copper antimony ditelluride (CuSbTe₂) [Pnma, #62], temperature: 600, carriers: holes, doping: 19 | AMSET, without screening, in r²SCAN with spin-orbit coupling | AMSET-calculated hole mobility μh at 600 K: 12 cm²/Vs | AMSET thermopower at 600 K for 10¹⁹ cm⁻³ hole doping: 120 uV/K | maximum p-type power factor at 600 K from AMSET: 16.8 μW/(cm K²)
pyrite-type MgSe₂ | AMSET without the carriers' screening of phonons (r²SCAN's bands fitted to HSE06's, with spin-orbit coupling) | AMSET-calculated hole mobility μh at 600 K: 12 cm²/Vs | maximum p-type power factor at 600 K from AMSET: 19.9 μW/(cm K²) | AMSET thermopower at 600 K for 10¹⁹ cm⁻³ hole doping: 500 uV/K | p-type zT_max at 600 K for an assumed κ_lat: 0.79 | AMSET hole mobility along the second-best axis at 600 K: 12 cm²/Vs | Fröhlich scattering rate for holes in the pristine material at 600 K: 168.2 per ps
SrPb₄Se₅ [I4/m, #87], temperature: 600, bands: hse06, carriers: holes, doping: 19 | AMSET without the carriers' screening of phonons (r²SCAN's bands fitted to HSE06's, with spin-orbit coupling) | AMSET-calculated hole mobility μh at 600 K: 19 cm²/Vs | AMSET hole mobility along the second-best axis at 600 K: 13 cm²/Vs | fraction of hole scattering due to polar phonons in the pure crystal at 600 K: 97 % | Fröhlich scattering rate for holes in the pristine material at 600 K: 225.0 per ps | AMSET-calculated mobility at 600 K for a hole concentration of 10¹⁹ cm⁻³: 18 cm²/Vs | σ (p = 10¹⁹ cm⁻³, 600 K, AMSET): 29 S/cm